Simulation summary

- C₂₉H₃₃BNO₂P [P1, No. 1]: r2SCAN+rVV10 mean Bader charge (C) 0.00 e, mean Bader charge (H) 0.00 e, mean Bader charge (B) 1.73 e, mean Bader charge (P) 1.89 e, mean Bader charge (O) -1.16 e, mean Bader charge (N) -1.56 e
- BaAu5Sn2 [Immm]: r2SCAN mean Bader charge (Ba) 1.38 e, mean Bader charge (Au) -0.53 e, mean Bader charge (Sn) 0.62 e
- LaMg₂Zn₄ [I4/mmm, No. 139]: r2SCAN mean Bader charge (La) 1.35 e, mean Bader charge (Mg) 1.49 e, mean Bader charge (Zn) -1.08 e
- MgIr₂Al₂ [P4/mbm, No. 127]: r2SCAN mean Bader charge (Mg) 1.61 e, mean Bader charge (Ir) -2.88 e, mean Bader charge (Al) 2.08 e
- La10Si8N3 [P-62m]: r2SCAN mean Bader charge (La) 1.54 e, mean Bader charge (Si) -1.28 e, mean Bader charge (N) -1.72 e
- Ca₂MgSi₂O₇ (dicalcium magnesium disilicate) [P4̄2₁m, No. 113]: r2SCAN mean Bader charge (Ca) 1.66 e, mean Bader charge (Mg) 1.75 e, mean Bader charge (Si) 3.30 e, mean Bader charge (O) -1.67 e
- Mn₄As₃ [C2/m, No. 12]: r2SCAN mean Bader charge (Mn) 0.84 e, mean Bader charge (As) -1.12 e
- Ti₃Nb₂Ge₃ [P6₃/mcm, No. 193]: r2SCAN mean Bader charge (Ti) 1.20 e, mean Bader charge (Nb) 0.65 e, mean Bader charge (Ge) -1.64 e
- CaUP₂ [R3̄m, No. 166]: r2SCAN mean Bader charge (Ca) 1.45 e, mean Bader charge (U) 1.82 e, mean Bader charge (P) -1.64 e
- La₂IrPd₃Ge₄ [P4̄m2, No. 115]: r2SCAN mean Bader charge (La) 1.62 e, mean Bader charge (Ir) -0.99 e, mean Bader charge (Pd) -0.75 e, mean Bader charge (Ge) 0.00 e
- Cs₂PbCe₂Se₆ [C2/m, No. 12]: r2SCAN+rVV10 mean Bader charge (Cs) 0.80 e, mean Bader charge (Pb) 0.95 e, mean Bader charge (Ce) 1.85 e, mean Bader charge (Se) -1.04 e
- Cu₂ZnGa [Pmmn, No. 59]: r2SCAN mean Bader charge (Cu) -0.14 e, mean Bader charge (Zn) 0.19 e, mean Bader charge (Ga) 0.10 e